Computed values

| crystal | space group | functional | result |
|---|---|---|---|
| Nb₄C₃ | Fmmm | LDA | unit cell volume (Z = 4) 341.6 Å³; volume per atom 12.20 Å³ |
| Si₄Ge₃C | P4̄3m | GFN1-xTB (tight binding) | unit cell volume (Z = 1) 155.9 Å³ |
| mercury(II) telluride | F4̄3m | AM05 | cell volume V 280.1 Å³; number of atoms in the cell 8; volume per atom 35.02 Å³ |
| Sr2Ti2Sb2OF2 | I4/mmm | r²SCAN | conventional cell volume (Z = 2) 355.7 Å³ |
| dialuminum trisulfide | C2/m | r²SCAN | unit cell volume 377.0 Å³; number of atoms in the cell 20; volume per atom 18.85 Å³ |
| RhIr3 | Fmmm | MACE-MPA-0 (machine-learned potential) | unit cell volume 228.4 Å³; number of atoms in the cell 16; volume per atom 14.27 Å³ |
| CaZn₂P₂ | P3̄m1 | LDA | conventional cell volume (Z = 1) 89.04 Å³ |
| LaPdGaZn | R3m | r²SCAN | unit cell volume (hexagonal axes, Z = 3) 254.4 Å³ |
| Ag₂Ga₅Al | I4/mmm | MACE-MPA-0 (machine-learned potential) | volume of the conventional unit cell 291.4 Å³; number of formula units Z 2 |
| C49 HfSi2 | Cmcm | r²SCAN | unit cell volume (Z = 4) 194.2 Å³ |
| Ca2SO | P4/mmm | r2SCAN+rVV10 | volume of the conventional unit cell (4 atoms) 75.39 Å³ |
| TiGeSi | F222 | PET-OMAD-S (machine-learned potential) | cell volume V 351.1 Å³; number of formula units Z 8; volume per atom 14.63 Å³ |
| hexagonal perovskite Ba₅Nb₄O₁₅ | - | r²SCAN | volume of the conventional unit cell (24 atoms) 345.5 Å³ |
| Mn3Ga2Al2 | C2/m | GGA-PBEsol | conventional cell volume 183.3 Å³; number of formula units Z 2; volume per atom 13.09 Å³ |
| antifluorite disodium selenide | - | optB86b-vdW | conventional cell volume (Z = 4) 314.4 Å³ |
| SrCaI4 | I-4m2 | r2SCAN+rVV10 | cell volume V (12 atoms) 535.7 Å³ |